Simulation summary

| Crystal | Symmetry | Case | Method | Remark | Result |
|---|---|---|---|---|---|
| Sr₃MoN₄ | Pmn2₁, orthorhombic | - | r2SCAN | - | number of electrons in occupied 4d states per Mo atom 3.8; molybdenum 4d band centre (filled states only, valence band top at zero) -3.09 eV; number of electrons in occupied 2p states per N atom 4.4; nitrogen 2p band centre (filled states only, valence band top at zero) -1.60 eV |
| Cu₂Ag₂Zn₃ | C2/m, monoclinic | - | r2SCAN | - | elastic stiffness constant C44 63.2 GPa; elastic stiffness constant C55 32.5 GPa; elastic stiffness constant C66 55.2 GPa; elastic stiffness constant C15 -27.2 GPa; elastic stiffness constant C25 -1.9 GPa; elastic stiffness constant C35 24.0 GPa |
| HfNbMn4 | P63mc | - | PBEsol | the magnetic order is undecided | maximum local moment m_max 0.56 μB; volume magnetization μ_0M 0.20 T; unsigned degree of spin polarisation at E_F 5 %; lowest energy among non-FM spin configurations, referenced to FM 0.0 meV per magnetic atom |
| NbAsO₄ | P2₁, monoclinic | - | r²SCAN shifted to the HSE06 gap | - | direct absorption edge (α = 1 μm⁻¹) 4.14 eV; calculated onset–gap separation (E_onset − E_gap) 0.13 eV; direct absorption edge (α = 10 μm⁻¹) 4.28 eV; direct optical absorption coefficient α at λ = 589 nm 0.00 per μm; ideal solar cell efficiency for a 0.5 μm thick absorber with direct absorption only 0.0 % |
| ordered Ga₀.₅Al₀.₅N | P4̄m2, tetragonal | +1.6% (001) biaxial strain | r2SCAN | - | lattice parameter a 3.190 angstrom; cell parameter along the c axis 8.695 angstrom; density 4.681 g/cm3; average distance from each atom to its closest neighbor 1.922 angstrom; shortest Ga nearest-neighbour distance 1.953 angstrom; maximum distance from Ga to its first-shell neighbors 1.959 angstrom |
| ordered Ge₀.₃₁₂₅Si₀.₆₈₇₅ | P1, triclinic | vacancy on the Si sublattice (V_Si), 1a (1.0, 0.5, 0.5) | HSE06 | - | (0/+1) level relative to the valence band maximum 0.17 eV; donor ionization energy (0/+1) 0.91 eV |
| Ag₃PSe₄ | P4̄3n, cubic | - | r2SCAN | - | energy separation between the two highest valence bands 0.00 eV |
| GeSe | R3̄m, rhombohedral | valence-band holes | HSE06 + SOC | - | Seebeck coefficient (1e+18 cm⁻³ doping, 600 K) -97 μV/K; Seebeck coefficient (1e+19 cm⁻³ doping, 600 K) 18 μV/K; Seebeck coefficient (1e+20 cm⁻³ doping, 600 K) 129 μV/K |
| V₂Ir₃Ga | P4/mmm, tetragonal | - | LDA (VWN) | - | calculated band-gap energy 0.00 eV |
| Gd6NpO12 | R-3 | - | r²SCAN shifted to the HSE06 gap | - | n(E ⊥ c) at 589 nm 2.11; refractive index n in the crystallographic c direction at λ = 589 nm 2.05 |
| α-BeH₂ | - | valence-band holes | HSE06 + SOC | - | Seebeck coefficient (1e+18 cm⁻³ doping, 600 K) 751 μV/K; Seebeck coefficient (1e+19 cm⁻³ doping, 600 K) 553 μV/K; Seebeck coefficient (1e+20 cm⁻³ doping, 600 K) 356 μV/K; Seebeck coefficient (1e+21 cm⁻³ doping, 600 K) 169 μV/K |
| film of orthorhombic FeAl₃Si₂ (001) on cubic ScSb (100) | - | - | r²SCAN+rVV10 | - | work of separation (WoS) 1.66 J/m2; minimum atom–atom distance between film and substrate 2.76 angstrom; V_CPD 0.44 eV |
| Ba6IrTe2I3 | C2/m | 193Ir Mössbauer spectrum | r²SCAN+rVV10 | - | δ_IS (Ir, rel. to Ir metal) 2.88 mm/s |
| ML BiOI supported on VS₂ | - | - | r²SCAN+rVV10 with HSE06 band edges | this method failed a lab check: a barrier's change between two contacts, against spectra | p-type SBH 1.26 eV |
| Ni₂MnTe₃ | P6₃/mmc, hexagonal | - | r2SCAN | - | heat of formation -0.25 eV atom⁻¹ |
| antifluorite Mg₂C | - | Al-on-Mg substitution (Al_Mg) | HSE06 | - | (0/+1) level relative to the valence band maximum 1.38 eV; donor ionization energy (0/+1) 0.02 eV |
| Fe3RuAl4 | I4/mmm | - | r2SCAN | - | rigidity modulus 60 GPa; Young's modulus 156 GPa |
| 2H-VTe2 | P63/mmc | - | rVV10 | without LO-TO splitting | ω_max(Γ) 267 cm-1 |
| Ag2SiSe3 | Cmc21 | - | r²SCAN + SOC | The undoped crystal's own electrons and holes change the coefficient by 10 μV/K or more up to 10¹⁸ per cm³ at 900 K, and the second set's often at heavier doping and lower temperature too. Those values hang on the gap, and on giving electrons and holes the same relaxation time. r2SCAN usually makes a gap too narrow. HSE06 gives these bands a gap of 1.47 eV | Seebeck tensor component S_aa at 600 K without doping -134 μV/K; Seebeck tensor component S_aa at 900 K without doping -82 μV/K; Seebeck tensor component S_bb at 600 K without doping -665 μV/K; Seebeck tensor component S_bb at 900 K without doping -435 μV/K; thermopower S (undoped, c direction, 600 K) -719 μV/K; thermopower S (undoped, c direction, 900 K) -491 μV/K |
| PrAsS | Pnma, orthorhombic | - | r2SCAN | - | abs. cross section per particle volume (small sphere in water, 400–700 nm) 11 μm²/μm³; abs. cross section per particle volume (small sphere in water, 700–1350 nm) 3.7 μm²/μm³ |
| hexagonal K₃Bi | P6₃/mmc, hexagonal | - | r²SCAN+rVV10 | - | zz component of the Bi electric-field-gradient tensor in its principal axis system 6.68 ×10²¹ V/m²; asymmetry parameter of the electric field gradient at Bi 0.00; Bi quadrupolar coupling constant C_Q (absolute value) 68.2 MHz; maximum bismuth nuclear quadrupole resonance (NQR) frequency 11.4 MHz |
| NiCu₃ | R3̄m, rhombohedral | - | r²SCAN + SOC | - | spin-only saturation magnetization μ₀M_s 0.09 T |
| NbCuZnGa | Pmmm | - | r2SCAN | - | N(E_F) 0.37 per eV per atom |
| Ca₂CuNSe | P4/mmm, tetragonal | - | r2SCAN | - | K/μ 1.68; longitudinal speed of sound 5.81 km s⁻¹; transverse sound velocity 3.34 km s⁻¹; average sound velocity 3.71 km s⁻¹; Debye temp. 420 K; glass limit of κ_lat 1.0 W/mK |